Computed values

crystal & symmetry & method & result \\
\hline
purple plague (AuAl$_{2}$) & Fm$\bar{3}$m, No. 225 & G0W0@r²SCAN & lifetime of electrons at 2 eV by G0W0 16.4 fs; inelastic mean free path of electrons at 2 eV by G0W0 12.2 nm; inelastic mean free path of electrons at 5 eV by G0W0 3.8 nm; lifetime of holes at 2 eV by G0W0 6.3 fs; inelastic mean free path of holes at 2 eV by G0W0 6.1 nm \\
orthorhombic ZrNb$_{2}$H$_{6}$ & Immm, No. 71 & G0W0@r²SCAN & lifetime of electrons at 2 eV by G0W0 4.4 fs; inelastic mean free path of electrons at 2 eV by G0W0 2.2 nm; inelastic mean free path of electrons at 5 eV by G0W0 0.8 nm; lifetime of holes at 2 eV by G0W0 4.3 fs; inelastic mean free path of holes at 2 eV by G0W0 2.1 nm \\
monoclinic Sr$_{7}$Au$_{5}$ & C2/m, No. 12 & G0W0@r²SCAN & lifetime of electrons at 2 eV by G0W0 3.19 fs; inelastic mean free path of electrons at 2 eV by G0W0 0.8 nm; inelastic mean free path of electrons at 5 eV by G0W0 0.2 nm \\
orthorhombic ScInSn & Cmcm, No. 63 & G0W0@r²SCAN & lifetime of electrons at 2 eV by G0W0 6.2 fs; inelastic mean free path of electrons at 2 eV by G0W0 1.7 nm; inelastic mean free path of electrons at 5 eV by G0W0 0.7 nm; lifetime of holes at 2 eV by G0W0 6.5 fs; inelastic mean free path of holes at 2 eV by G0W0 4.4 nm \\
monoclinic Ca$_{3}$AgSn$_{3}$ & C2/m, No. 12 & G0W0@r²SCAN & lifetime of electrons at 2 eV by G0W0 7.3 fs; inelastic mean free path of electrons at 2 eV by G0W0 1.8 nm; inelastic mean free path of electrons at 5 eV by G0W0 0.4 nm; lifetime of holes at 2 eV by G0W0 4.0 fs; inelastic mean free path of holes at 2 eV by G0W0 1.5 nm \\
tetragonal ordered Hf$_{0.5}$Zr$_{0.5}$N & P4/mmm, No. 123 & G0W0@r²SCAN & lifetime of electrons at 2 eV by G0W0 7.5 fs; inelastic mean free path of electrons at 2 eV by G0W0 6.7 nm; inelastic mean free path of electrons at 5 eV by G0W0 1.3 nm; lifetime of holes at 2 eV by G0W0 6.9 fs; inelastic mean free path of holes at 2 eV by G0W0 6.7 nm \\